formula & space group & functional & result \\
\hline
GaY2CaO & #123 & DFT-r2SCAN & bulk modulus B0 80 GPa \\
C8H8Br2 & P21/c & r2SCAN+rVV10 & one-dimensional r.m.s. amplitude of vibration of carbon atoms at 0 K 0.067 Å; one-dimensional r.m.s. amplitude of vibration of hydrogen atoms at 0 K 0.153 Å; one-dimensional r.m.s. amplitude of vibration of bromine atoms at 0 K 0.058 Å \\
iota-phase Ce7O12 & - & r2SCAN+U & Js 0.16 T; spin polarization P at the Fermi energy 100 % \\
Sn3AgY2 & #69 & DFT-r2SCAN & imaginary part of the dielectric constant due to interband transitions at 0.5 eV 74; imaginary part of the dielectric constant due to interband transitions at 0.75 eV 61; imaginary part of the dielectric constant due to interband transitions at 1 eV 47; imaginary part of the dielectric constant due to interband transitions at 1.25 eV 40; imaginary part of the dielectric constant due to interband transitions at 1.5 eV 31; imaginary part of the dielectric constant due to interband transitions at 2 eV 23 \\